First-principles data

r²SCAN gives tetragonal LiTlSe2 [I-42d] a unit cell volume of 437.6 Å³ and a number of atoms in the cell of 16.